When the copper gold telluride CuAu$_3$Te$_4$ [P$\bar{4}$3m] is calculated with r²SCAN+rVV10, the unit cell volume is 224.2 Å³ and the number of formula units Z is 1.

We ran AM05 on the lanthanum aluminum fluoride LaAlF$_6$ [Fm$\bar{3}$m] and found that its unit cell volume is 575.1 Å³ and its number of formula units Z is 4.

When the lithium iridium telluride LiIrTe$_2$ [R$\bar{3}$m] is calculated with BEEF-vdW, the unit cell volume (hexagonal axes) is 283.4 Å³, the number of atoms in the cell is 12 and the volume per atom is 23.62 Å³.

We ran r2SCAN on Cd8ZrTi3O16 [P2] and found that its unit cell volume is 376.6 Å³ and its number of formula units Z is 1.

We ran BEEF-vdW on Tl$_3$IBr$_2$ [Immm] and found that its unit cell volume is 521.4 Å³ and its number of formula units Z is 2.

When ThCr2Si2-type LaPd$_2$As$_2$ is calculated with BEEF-vdW, the unit cell volume is 202.3 Å³, the number of formula units Z is 2 and the volume per atom is 20.23 Å³.

When La6InGe2S14 [P3] is calculated with r2SCAN, the unit cell volume is 554.5 Å³ and the number of formula units Z is 1.

When CdPb$_4$SSe$_4$ [I$\bar{4}$m2] is calculated with HISS, the unit cell volume (Z = 2) is 726.8 Å³.

When Ge$_{11}$TcTe$_8$Se$_4$ [P3m1] is calculated with r²SCAN+rVV10, the unit cell volume (Z = 1) is 598.1 Å³.

We ran r2SCAN on intermetallic Zr$_3$Ta$_3$Ir$_2$ [R32] and found that its unit cell volume (hexagonal axes, Z = 3) is 438.6 Å³.

When the calcium lead gallium oxide CaPb$_3$Ga$_4$O$_{10}$ [P1] is calculated with PBEsol, the unit cell volume is 238.0 Å³, the number of atoms in the cell is 18 and the volume per atom is 13.22 Å³.

When HT-clinoenstatite MgSiO$_3$ is calculated with r2SCAN, the unit cell volume is 430.4 Å³ and the number of formula units Z is 8.